Ba2CaLaSe4 [P2/m]; r2SCAN+rVV10 (remark: metallic, and in good metals electrons carry most of the heat); bulk over shear modulus 1.75; longitudinal sound speed 4.20 km/s; transverse sound speed 2.39 km/s; mean sound speed 2.66 km/s; Debye temperature 252 K; minimum lattice thermal conductivity 0.51 W/(m K)
Mg2CdZn2O5 [R-3m], neutral Cd-on-Mg antisite, 40-atom cell, from the pure elements; r2SCAN meta-GGA (remark: doubtful); formation energy 4.05 eV
LaSb(100) (Fm-3m)/SrZnO2(101) (Pnma); r2SCAN+rVV10; shortest distance across 2.36 Å; interface dipole 1.72 eV
Cs4Sr4AsPBi2 [I4mm]; MACE-MPA-0 (machine-learned potential); volume 44.7 Å³ per atom
Sc2GeAs [Cmcm]; r2SCAN meta-GGA; resistivity times mean free path along worst axis 55.6 ×10⁻¹⁶ Ω m²
YZrCu2Ga2 [P-6m2]; HSE06 hybrid DFT; volume 18.1 Å³ per atom
K2Cr2TiTe6 [C2/m]; HSE06 hybrid DFT; theoretical least direct gap 0.57 eV
TeO3(0001) (R-3c)/GaS(0001) (P6_3/mmc); r2SCAN+rVV10 with HSE06 band edges; valence offset (film less substrate) -2.92 eV; conduction offset (film less substrate) -2.05 eV
GeSiB23As23 [Cm]; r2SCAN+rVV10; net magnetic moment 0.00 μB per atom
BaAu2GeSe3S [P1]; r2SCAN+rVV10; electron density of states mass 0.52 m_e; effective density of conduction states at 300 K 9.4e+18 per cm³; distance to the next conduction band 1.49 eV; hole mass 0.48 m_e; hole density of states mass 0.63 m_e; effective density of valence states at 300 K 1.2e+19 per cm³
scheelite SrWO4, holes; HSE06+SOC; Seebeck coefficient at 600 K (doping 1e+18 per cm³) 806 μV/K; Seebeck coefficient at 600 K (doping 1e+19 per cm³) 608 μV/K; Seebeck coefficient at 600 K (doping 1e+20 per cm³) 411 μV/K; Seebeck coefficient at 600 K (doping 1e+21 per cm³) 222 μV/K
SrPbZrVO6 [F-43m]; DFT (PBEsol); density of states within about 0.2 eV of the Fermi level 0.327 states/eV per atom; spin polarisation near the Fermi level 89.39 %; largest spin moment on one atom 0.709 μB
Li2MgI2Br2 [Cmmm]; HSE06 hybrid DFT; theoretical least direct gap 4.60 eV; theoretical band gap with spin-orbit coupling 4.33 eV; theoretical least direct gap with spin-orbit coupling 4.44 eV
Sr4Hf3O10 [Cmce]; r2SCAN meta-GGA; density 7.15 g/cm³
Li2MgIn [Fm-3m], (110) surface, 9.4 Å film; DFT (PBEsol); work function 3.66 eV
non-crystalline LaO (atomic ratio La:O = 40:60), Ag interstitial defect, average over sites; HSE06 hybrid DFT (remark: this method missed its lab check; a learned potential made the glass); vertical level above valence band (charge +3 to +2) 2.45 eV; vertical level below conduction band (charge +3 to +2) 2.25 eV; vertical level above valence band (charge +2 to +1) 2.32 eV; vertical level below conduction band (charge +2 to +1) 2.43 eV; vertical level above valence band (charge 0 to +1) 1.78 eV; vertical level below conduction band (charge 0 to +1) 2.97 eV
Ho(OH)S [P21/m]; r2SCAN meta-GGA; distance to the next valence band 0.09 eV
Cu2Al3Se [R-3m]; r2SCAN meta-GGA; formation energy -0.21 eV per atom
BiSc3O6 [R-3]; MACE-MPA-0 (machine-learned potential); bulk modulus 126 GPa
IO3 [P-1]; r2SCAN+rVV10; formation energy -0.15 eV per atom
Y5Zn [P4/mmm]; r2SCAN meta-GGA; largest spin moment within a sphere 0.59 μB
Sc5Zr5Ge6 [Amm2]; r2SCAN meta-GGA; plasma frequency 1.73 eV; rms Fermi velocity 2.50 ×10⁵ m/s; resistivity times mean free path 42.3 ×10⁻¹⁶ Ω m²; lowest plasma frequency 1.70 eV; highest plasma frequency 1.77 eV; resistivity times mean free path along best axis 36.4 ×10⁻¹⁶ Ω m²
Ar(100) (Fm-3m)/SnO2(100) (P4_2/mnm), lattice match 2; r2SCAN+rVV10; work of separation 0.180 J/m²; shortest distance across 3.21 Å; interface dipole -0.401 eV
Ge3SnSe2Te2 [P4mm], uniaxial [110] strain of +0.8%; DFT (PBEsol); energy relative to the unstrained cell 0.714 meV/atom; uniaxial stress, positive in tension 1.213 GPa